formula & space group & system & method & hole deformation potential [eV] \\
\hline
2H-SnS2 & P-3m1 & - & strained cells' levels (r2SCAN, without spin-orbit coupling) & 3.3 \\
AgCu$_2$PSe$_4$ & #31 & temperature: 600, bands: hse06, carriers: holes, doping: 19 & strained cells' levels (r2SCAN, without spin-orbit coupling) & 2.3 \\